Crystal; Space group; Method; Result
Sr2Ge3Al5; P-4m2, no. 115; PET-MAD-S 1.6 (machine-learned potential); "unit cell volume (10 atoms) 221.0 Å³; volume per atom 22.10 Å³"
Mo6B3C; Amm2, no. 38; HSE06; "unit cell volume 220.8 Å³; number of formula units Z 2"
Zr9Pd8N6; R32, no. 155; r2SCAN; unit cell volume (hexagonal axes, 69 atoms) 1002 Å³
antiperovskite La3PbC; -; LDA; "unit cell volume 134.7 Å³; number of atoms in the cell 5"
TiPtAl; P-62m; r2SCAN; "unit cell volume 142.9 Å³; number of formula units Z 3; volume per atom 15.88 Å³"
Ba2CuSnO5; P4/mmm, no. 123; r2SCAN+rVV10; "unit cell volume (Z = 1) 131.7 Å³; volume per atom 14.63 Å³"
Mg6La4AgAu; Fmm2; PBEsol; unit cell volume (48 atoms) 1234 Å³
RhZnCu4; F-43m, no. 216; MS-B86bl; "unit cell volume 297.4 Å³; number of atoms in the cell 24"
Al2Ga2NAs3; Pm, no. 6; PET-OMAD-S (machine-learned potential); "unit cell volume 154.7 Å³; number of atoms in the cell 8"
Zr5Ge3; P6_3/mcm, no. 193; r2SCAN+rVV10; unit cell volume (Z = 2) 315.2 Å³
Janus PtSSe; P3m1, no. 156; PBE+D3(BJ); "unit cell volume 55.13 Å³; number of atoms in the cell 3"
Cs28HgZn7P14; R3, no. 146; HSE06; "unit cell volume (hexagonal axes) 6714 Å³; number of atoms in the cell 150"